GW (G0W0@r²SCAN) gives AgScTe2 [P-3m1] a calculated minimum direct band gap of 1.73 eV, a renormalisation factor Z at the valence-band maximum of 0.77, a quasiparticle weight at the conduction band minimum of 0.72, a bandgap calculated with spin–orbit coupling (SOC) of 0.78 eV and a calculated min. direct gap (incl. SOC) of 1.47 eV.
HSE06 hybrid DFT predicts that CuI [#156] has a calculated minimum direct band gap of 2.95 eV, a bandgap calculated with spin–orbit coupling (SOC) of 2.64 eV and a calculated min. direct gap (incl. SOC) of 2.64 eV. When CuI (F-43m) is measured, the band gap is 3.0 eV (approximate) and the band gap is 2.94 eV (300 K, direct).